When the (10-2) facet of Sc6InS3 (P21/m, No. 11) (terminated by ScIn over Sc4S) is calculated with DFT (r2SCAN), the tensile surface stress averaged over directions is 0.8 N/m.

We ran DFT (r2SCAN) on the (10-10) facet of Y3CuGeS7 (P63, No. 173) (terminated by S over S and Y) and found that its tensile surface stress averaged over directions is 1.0 N/m.

We ran r²SCAN+rVV10 on the (101) surface of SnTe (Pnma) (ending in Sn over Sn) and found that its tensile surface stress averaged over directions is 0.6 N/m.

When the (112) facet of Y2NiPt3Ge4 (P-4m2, No. 115) (terminated by PtGe over Y2NiPtGe2) is calculated with DFT (r2SCAN), the tensile surface stress averaged over directions is 2.0 N/m.

When the (111) facet of spinel CuCr2Se4 (terminated by a half-occupied layer of Cr over Cu) is calculated with DFT (r2SCAN), the tensile surface stress averaged over directions is -0.2 N/m.

When the (100) surface of Bi3O2Se3 (I4/mmm) (ending in Bi3O2Se3 over Bi3O2Se3) is calculated with r²SCAN+rVV10, the tensile surface stress averaged over directions is 0.8 N/m.

We ran DFT (r2SCAN) on the (101) facet of Ba2BiCoO6 (I4/mmm, No. 139) (terminated by a half-occupied layer of Co over O) and found that its tensile surface stress averaged over directions is -1.3 N/m.

We ran DFT (r2SCAN) on the (100) surface of PbTi3O7 (P21/m) (ending in half a plane of Pb over O) and found that its tensile surface stress averaged over directions is 1.4 N/m.

When the (100) facet of Ba2VO(PO4)2 (C2/c, No. 15) (terminated by O over O and Ba) is calculated with r²SCAN+U, the tensile surface stress averaged over directions is 1.1 N/m.

We ran r²SCAN+rVV10 on the (110) surface of AmSb (Fm-3m) (ending in AmSb over AmSb) and found that its tensile surface stress averaged over directions is 0.4 N/m.

We ran DFT (r2SCAN) on the (110) facet of L12 HfAl3 (terminated by a half-occupied layer of HfAl over 2 Al) and found that its tensile surface stress averaged over directions is 2.3 N/m.

We ran DFT (r2SCAN) on the (10-12) surface of CaZn2P2 (P-3m1) (ending in P over Zn) and found that its tensile surface stress averaged over directions is 0.2 N/m.

We ran r²SCAN+rVV10 on the (010) facet of CuMgInTe3 (Cm, No. 8) (terminated by CuMgInTe3 over CuMgInTe3) and found that its tensile surface stress averaged over directions is 0.4 N/m.

When the (0001) surface of BaMg2Bi2 (P-3m1) (ending in Mg over Bi) is calculated with r²SCAN+rVV10, the tensile surface stress averaged over directions is 0.3 N/m.

We ran r²SCAN+rVV10 on the (100) facet of Sn2(BF4)F3 (Pnma, No. 62) (terminated by 2 F over SnB, F, 2 F, F and F) and found that its tensile surface stress averaged over directions is 0.1 N/m.

We ran DFT (r2SCAN) on the (112) facet of BaAu2InSn (P4/nmm, No. 129) (terminated by AuIn over Ba2Au2Sn2) and found that its tensile surface stress averaged over directions is 1.0 N/m.

When the (100) facet of Sr2Al (C2/m, No. 12) (terminated by Sr over Sr and Al) is calculated with DFT (r2SCAN), the tensile surface stress averaged over directions is -0.1 N/m.

When the (101) surface of Mg7In (I4/mmm) (ending in half a plane of In over Mg) is calculated with DFT (r2SCAN), the tensile surface stress averaged over directions is 0.3 N/m.

When the (10-10) facet of C14 YMg2 (terminated by a half-occupied layer of Mg over 2 Mg and Y2Mg) is calculated with DFT (r2SCAN), the tensile surface stress averaged over directions is 0.5 N/m.

When the (01-15) facet of Ga2S3 (R-3m, No. 166) (terminated by S over Ga2S) is calculated with r²SCAN+rVV10, the tensile surface stress averaged over directions is -1.0 N/m.

When the (010) surface of BaZr2F11 (Ibam) (ending in F over 2 F) is calculated with DFT (r2SCAN), the tensile surface stress averaged over directions is -0.5 N/m.

When the (101) facet of MgRh4 (I4/m, No. 87) (terminated by a half-occupied layer of Mg over Rh) is calculated with DFT (r2SCAN), the tensile surface stress averaged over directions is 2.0 N/m.

When the (102) surface of Ca4(CN2)N2 (Pnma) (ending in N (out of CaN2) over C (out of CaC), Ca (out of CaC), CaN, CaCN2, CaN (out of CaN2) and N) is calculated with DFT (r2SCAN), the tensile surface stress averaged over directions is 0.4 N/m.

When the (101) facet of MnNbS5 (P21/m, No. 11) (terminated by S over S, S and S) is calculated with r²SCAN+rVV10, the tensile surface stress averaged over directions is 0.5 N/m.

We ran DFT (r2SCAN) on the (010) surface of Ag3(NO3)2(N3) (Cmc21) (ending in 2 O over Ag) and found that its tensile surface stress averaged over directions is -0.3 N/m.

We ran DFT (r2SCAN) on the (100) surface of elpasolite Cs2NaBiF6 (Fm-3m) (ending in half a plane of Cs2F2 over NaBiF4) and found that its tensile surface stress averaged over directions is 0.6 N/m.

We ran DFT (r2SCAN) on the (10-11) facet of Sr3Ag2 (R-3, No. 148) (terminated by Ag over Sr and Sr) and found that its tensile surface stress averaged over directions is 0.0 N/m.

We ran DFT (r2SCAN) on the (111) surface of TaRuPd2 (P4/mmm) (ending in TaRuPd2 over TaRuPd2) and found that its tensile surface stress averaged over directions is 2.0 N/m.

We ran DFT (r2SCAN) on the (100) surface of Heusler YAu2In (Fm-3m) (ending in half a plane of Au over YIn) and found that its tensile surface stress averaged over directions is 0.6 N/m.

We ran DFT (r2SCAN) on the (031) facet of SrFe2OS2 (Pmmn, No. 59) (terminated by a half-occupied layer of O over 2 S) and found that its tensile surface stress averaged over directions is 0.2 N/m.

We ran DFT (r2SCAN) on the (0001) facet of Ca4Ag3Sn (R-3m, No. 166) (terminated by a half-occupied layer of Ag over Ca, Ag, Ca and Sn) and found that its tensile surface stress averaged over directions is 0.9 N/m.

We ran r²SCAN+U on the (010) facet of Nd2Co(SO4)2(TeO3)2 (P-1, No. 2) (terminated by O over O and O) (remark: 4f levels left out) and found that its tensile surface stress averaged over directions is 0.3 N/m.